Calculated properties

Formula & Space group & Theory & Result \\
\hline
AgAuF5 & P2/c & r²SCAN & cell volume V 221.1 Å³; number of formula units Z 2 \\
BrNZn2 & Pna21 & r²SCAN & unit cell volume (Z = 4) 288.6 Å³; volume per atom 18.04 Å³ \\
CGeSi2 & Cm & GGA-PBEsol & volume of the conventional unit cell 240.3 Å³; number of formula units Z 4 \\
PbSi5C6 & P3m1 & LDA & cell volume V 133.4 Å³; number of atoms in the cell 12 \\
ordered Ba0.5Sr0.25Ca0.25 & Pmmm & r²SCAN & unit-cell volume (4 atoms) 231.1 Å³ \\
Ag2BeSiTe4 & I-4 & r2SCAN+rVV10 & unit cell volume (Z = 2) 441.8 Å³ \\
AlMo2Ru & Fm-3m & MACE-MPA-0 (machine-learned potential) & unit cell volume (Z = 4) 241.7 Å³ \\
AlGa2Ir3 & P4/mmm & optB88-vdW & volume of the unit cell 86.34 Å³; number of atoms in the cell 6 \\
CoF6Ti & R-3 & r²SCAN & unit-cell volume (hexagonal axes, Z = 3) 311.5 Å³; volume per atom 12.98 Å³ \\
Al2O4Zn spinel & Fd-3m & GGA-PBEsol & unit cell volume (Z = 8) 531.0 Å³ \\
Cl6Na2Sn & R3 & GGA-PBEsol & volume of the unit cell (hexagonal axes, 27 atoms) 729.3 Å³; volume per atom 27.01 Å³ \\
Br3Cl3Ge2K2 & P-4m2 & LDA & volume of the unit cell 284.5 Å³; number of formula units Z 1 \\